SrAlI (R3m); HSE06; calculated band gap with spin-orbit coupling 0.00 eV
Cu0.5Ag1.5CdSiS4 (Pmn2_1), randomly mixed alloy; HSE06; calculated band gap with spin-orbit coupling 2.20 eV; calculated gap bowing 0.17 eV
Ti16Ge7OsO48 (P222); HSE06; calculated band gap with spin-orbit coupling 2.36 eV; density 2.61 g/cm³; energy above competing phases 87 meV/atom
K4CaZn3F12 (Im-3m); HSE06; calculated band gap with spin-orbit coupling 6.85 eV
LaAuTe (P4/nmm); HSE06; calculated band gap with spin-orbit coupling 0.00 eV
Sn0.75Mg2.25N2 (Ia-3), randomly mixed alloy; HSE06 (remark: The cell didn't keep the structure that is given, since its atoms moved up to 1.9 Å from their sites and it was strained by 6%, so its values are those of a distorted form); calculated band gap with spin-orbit coupling 1.22 eV
Rb2MgU2Se6 (C2/m); r²SCAN+rVV10; calculated band gap with spin-orbit coupling 0.07 eV
Mg0.257Cd0.743Se (F-43m), randomly mixed alloy; HSE06; calculated band gap with spin-orbit coupling 1.88 eV; calculated gap bowing 0.39 eV